Simulation summary

r2SCAN+rVV10 predicts that trigonal GdHBrCl (No. 164) has an E_above_hull of 0.0 meV per atom, a cohesive energy Ec of 4.27 eV/atom and a volumetric mass density of 5.34 g/cm^3. HSE06 hybrid DFT predicts that the neutral V_Al defect in cubic AlRh7 (No. 225) (32-atom supercell, Al-rich conditions) (remark: doubtful: it includes the strain energy of another functional's geometry) has a defect formation energy of 4.5 eV. r2SCAN meta-GGA gives orthorhombic Sn5Yb3 (No. 63) a net magnetization of 0.0 Bohr magnetons per atom. r2SCAN+U gives NaCrF6 (Pnma) an electric field gradient Vzz at Na of -0.49 ×10²¹ V/m², a ηQ(Na) of 0.74, an absolute value of eQV_zz/h at the sodium nucleus of 1.23 MHz, a frequency of the uppermost Na NQR line of 0.669 MHz, an electric field gradient Vzz at Cr of 9.67 ×10²¹ V/m² and a ηQ(Cr) of 0.22. r2SCAN meta-GGA gives orthorhombic Zn2PdSr2 (No. 38) a minimum Pd–Zn interatomic distance of 2.63 Å, a minimum Sr–Pd interatomic distance of 3.18 Å and a minimum Sr–Zn interatomic distance of 3.18 Å. r2SCAN+rVV10 predicts that a cubic Al(100)/tetragonal MnPt(001) junction has a W_sep of 5.23 J m⁻², a shortest nearest-neighbour distance across the interface of 2.61 Å and a work function difference (Al minus MnPt) of -0.87 eV. r2SCAN+rVV10 predicts that Cs2NbI4F2 (I4/mmm) has an effective mass of electrons of 21.00 m_0. r2SCAN meta-GGA predicts that the Ti5Si3/Si(111) interface, with segregated Ir has an energy per unit interface area of 0.40 J m⁻². r2SCAN+U predicts that tetragonal Mn2Cs3Cl2F5 (No. 139) has a Cs 5p electron count per atom (filled states) of 6.0, a Cs 5p-band center vs. VBM (occupied states) of -6.03 eV, a Mn 3d electron count per atom (filled states) of 5.1, a Mn 3d-band center vs. VBM (occupied states) of -1.85 eV, a Cl 3p electron count per atom (filled states) of 5.7 and a Cl 3p-band center vs. VBM (occupied states) of -1.44 eV. r2SCAN+rVV10 with HSE06 band edges gives cubic SiC2N4(100) with a tetragonal Ba2SnO4(001) overlayer a ΔEv (Ba2SnO4 relative to SiC2N4) of -0.0888 eV and a ΔEc (Ba2SnO4 relative to SiC2N4) of -1.23 eV. r2SCAN meta-GGA predicts that tetragonal Ga2CuNiLi4 (No. 115) has a PDOS(EF) of nickel 3d orbitals per eV per atom of Ni of 0.69, a PDOS(EF) of copper 3d orbitals per eV per atom of Cu of 0.11, a PDOS(EF) of gallium 4s orbitals per eV per atom of Ga of 0.053 and a PDOS(EF) of gallium 4p orbitals per eV per atom of Ga of 0.72. r2SCAN+U gives monoclinic Ba2FeV2O9H (No. 11) a G of 40.5 GPa, a Young's modulus of elasticity of 104 GPa, a Poisson's ratio of 0.29, a volumetric mass density of 4.66 g/cm^3, a bulk modulus B of 80.8 GPa and a universal elastic anisotropy (AU) of 0.26. r2SCAN meta-GGA predicts that monoclinic TlIrP2O8 (No. 12) has an average volume per atom of 14 Å³/atom. Boltzmann equation in r2SCAN gives orthorhombic HfCa2O4 (No. 61) (temperature: 300) a Tr(κL)/3 at 300 K from DFT (r2SCAN) and the Boltzmann transport equation of 5.17 W/(m·K), a smallest principal value of the lattice thermal conductivity tensor at 300 K calculated with the r²SCAN functional of 4.60 W/(m·K), a max/min LTC anisotropy at 300 K (DFT-r2SCAN + BTE) of 1.27, a mean phonon Γ/ω at 300 K (r2SCAN BTE) of 2.07 % and a relative coherence contribution to the lattice thermal conductivity at 300 K (BTE, r2SCAN) of 10.95 %. HSE06 hybrid DFT gives C8H22I6N2 (P-1) a calculated band gap of 2.2 eV. HSE06 hybrid DFT gives orthorhombic Ag2LiNaCl4 (No. 31) a calculated E_gap with SO coupling of 2.80 eV.